HgSnCl$_{3}$ in C2/m / r²SCAN+rVV10 / total spin moment: 0.00 μB/formula unit